PET-OMat-S (machine-learned potential) predicts that HfNiSi₄ in R3̄m has a unit cell volume (hexagonal axes, 18 atoms) of 282.2 Å³. SevenNet-l3i5 (machine-learned potential) gives Zr3Ni2Si4 in C2/m a conventional cell volume of 279.7 Å³ and a number of formula units Z of 2. SevenNet-0+D3(BJ) (machine-learned potential) predicts that LaLuAl2O6 in I-42m has a unit cell volume of 207.0 Å³ and a number of formula units Z of 2. r2SCAN+rVV10 gives Ba₂MoN₂ in P6₃/m a volume of the conventional unit cell of 677.7 Å³, a number of formula units Z of 6 and a volume per atom of 22.59 Å³. BLYP predicts that BaSrTi2O6 in I4mm has a volume of the unit cell of 270.5 Å³ and a number of atoms in the cell of 20. SevenNet-l3i5 (machine-learned potential) gives Sn₂N₂Se in P6₃/mmc a cell volume V of 163.7 Å³ and a number of formula units Z of 2. PBEsol predicts that Ti₃TaNb₂C₆ in P2/m has a unit-cell volume of 125.7 Å³ and a number of atoms in the cell of 12. r2SCAN+rVV10 predicts that CaFe₄O₆ in Cmcm has a unit cell volume of 454.5 Å³, a number of formula units Z of 4 and a volume per atom of 10.33 Å³. r2SCAN gives rock-salt MgS in Fm3̄m a volume of the unit cell (8 atoms) of 141.3 Å³. vdW-DF gives SbBr₄ in Cmmm a cell volume (10 atoms) of 367.2 Å³. PBEsol predicts that stannite-type Cu₂ZnSiSe₄ has a volume of the unit cell of 331.7 Å³ and a number of formula units Z of 2. PBEsol gives CdBeZnHgTe4 in I-4 a cell volume V of 466.5 Å³ and a number of atoms in the cell of 16. LAK predicts that MnPd₂Pb in Fm3̄m has a cell volume V of 300.8 Å³ and a number of atoms in the cell of 16. MACE-MPA-0+D3(BJ) (machine-learned potential) predicts that Ba₃SnTi₂O₉ in Amm2 has a volume of the unit cell (Z = 2) of 406.4 Å³. rVV10 gives Hf₂WSb in P4/mmm a unit cell volume (Z = 1) of 82.11 Å³ and a volume per atom of 20.53 Å³. r2SCAN predicts that Y2Th5O13 in P1 has a cell volume (20 atoms) of 299.8 Å³.